First-principles data

Within HSE06, Al on Mg's site in Mg2HgCdS4 in I-42m is found to have a (0/+) CTL above the VBM of 2.55 eV and a donor ionization energy (0/+) of 0.04 eV. Within HSE06 with spin–orbit coupling, electrons in GeS in P4/nmm is found to have a peak relaxation-time-normalized power factor at 300 K of 57 ×10¹⁰ W/(m K² s), a peak relaxation-time-normalized power factor at 600 K of 130 ×10¹⁰ W/(m K² s) and a peak relaxation-time-normalized power factor at 900 K of 210 ×10¹⁰ W/(m K² s).